Calculated properties

With r2SCAN+D4, we obtain for Cd$_7$S$_4$Se$_3$ in Imm2, #44 a cell volume of 742.1 Å³ and a number of atoms in the cell of 28.
Calculations on SrCaHf2O6 in Pmc21 with r2SCAN+rVV10 yield a cell volume of 261.6 Å³ and a number of formula units Z of 2.
With HISS+SOC, we obtain for TiMo$_7$ in P4/mmm, #123 a cell volume (8 atoms) of 122.5 Å³.
Calculations on SiGe in P6$_3$mc, #186 with DFT-HSE06 yield a cell volume of 256.4 Å³ and a number of formula units Z of 6.
Calculations on TiMnB$_3$ in Cmcm, #63 with DFT-r2SCAN yield a cell volume (Z = 4) of 170.2 Å³.
Calculations on ordered ZnSe$_{0.25}$Te$_{0.75}$ in Cm, #8 with Stillinger-Weber (force field) yield a cell volume of 430.9 Å³, a number of atoms in the cell of 16 and a volume per atom of 26.93 Å³.
With MACE-MPA-0 (machine-learned potential), we obtain for CsLiCoF$_4$ in P4/mmm, #123 a cell volume (7 atoms) of 121.5 Å³.
Calculations on La$_6$Mg$_{23}$Bi in Fm$\bar{3}$m, #225 with DFT-r2SCAN yield a cell volume of 3196 Å³ and a number of atoms in the cell of 120.